Calculated properties

Q: What does r²SCAN+rVV10 give for YSbSe4 in Pnma?
A: The cell volume V is 598.6 Å³ and the number of formula units Z is 4.

Q: What does MACE-MPA-0 (machine-learned potential) give for In3GaP3Sb in Cm?
A: The cell volume V is 435.5 Å³, the number of formula units Z is 2 and the volume per atom is 27.22 Å³.

Q: What does DFT (PBEsol) give for Nb4Ru2Mo3 in P-3m1?
A: The cell volume V is 142.4 Å³, the number of formula units Z is 1 and the volume per atom is 15.82 Å³.

Task: estimate the DFT (PBE) result for TiTaVSi6 in P2.
Answer: cell volume V 125.5 Å³, number of formula units Z 1 and volume per atom 13.94 Å³

Task: estimate the r²SCAN+rVV10 result for antimony trifluoride (SbF3) in C2/m.
Answer: cell volume V (16 atoms) 259.4 Å³

Q: What does r2SCAN meta-GGA give for SrScO3 in Pm-3m?
A: The cell volume V (5 atoms) is 68.87 Å³.

Task: estimate the HSE06 hybrid DFT result for ZnIn4As4S in R3m.
Answer: cell volume V (hexagonal axes) 808.1 Å³ and number of formula units Z 3

Q: What does DFT-LDA give for La2Zn5In3 in P-4m2?
A: The cell volume V is 208.7 Å³ and the number of formula units Z is 1.

Task: estimate the r2SCAN meta-GGA result for divanadium phosphide (V2P) in Amm2.
Answer: cell volume V 526.3 Å³ and number of atoms in the cell 42

Task: estimate the r²SCAN+SOC result for ZnAl2SnBi4 in I-42m.
Answer: cell volume V 539.4 Å³, number of formula units Z 2 and volume per atom 33.72 Å³

Task: estimate the r2SCAN meta-GGA result for Na3LiZnTeO6 in C2.
Answer: cell volume V (Z = 2) 260.6 Å³

Q: What does PET-OMat-S (machine-learned potential) give for Ni8Ga in I4/mmm?
A: The cell volume V (18 atoms) is 198.6 Å³.